Calculated properties

AgCuIn2SeSTe2 [P1, No. 1] was studied in MACE-MPA-0 (machine-learned potential), where its volume of the unit cell equals 232.6 Å³ and its number of atoms in the cell equals 8. MgSiN2 [R3m, No. 160] was studied in DFT-PBE, where its volume of the unit cell (hexagonal axes, Z = 3) equals 132.8 Å³. Within PET-OMat-S+D3(BJ) (machine-learned potential), TiNBr [R-3m, No. 166] is found to have a volume of the unit cell (hexagonal axes) of 287.7 Å³, a number of atoms in the cell of 18 and a volume per atom of 15.98 Å³. CaMg3S4 [Pmn2_1, No. 31] was studied in r²SCANh, where its volume of the unit cell (16 atoms) equals 390.6 Å³.